Computed values

PET-OMat-S (machine-learned potential) run on Pt3Fe4 (R3) finished: unit cell volume (hexagonal axes) = 288.9 Å³, number of atoms in the cell = 21
RPBE run on Al₂AsP (P-4m2) finished: unit cell volume = 90.66 Å³, number of formula units Z = 1
PET-OMat-S (machine-learned potential) run on CaMoO₆Zr (P312) finished: unit cell volume (9 atoms) = 124.2 Å³, volume per atom = 13.80 Å³
r2SCAN run on Ba₃Ca₄Sr₄ (C2/m) finished: unit cell volume (Z = 2) = 1157 Å³
PBEsol run on CoFeNi₄Pt₂ (C222) finished: unit cell volume = 188.9 Å³, number of atoms in the cell = 16
r2SCAN+rVV10 run on AlB₅P₆ (Amm2) finished: unit cell volume = 419.2 Å³, number of atoms in the cell = 24
r2SCAN run on Bi₂Cu₂Zr (P-3m1) finished: unit cell volume = 120.3 Å³, number of formula units Z = 1
PET-OMat-S (machine-learned potential) run on α-cristobalite O₂Si (P4₁2₁2) finished: unit cell volume (Z = 4) = 183.6 Å³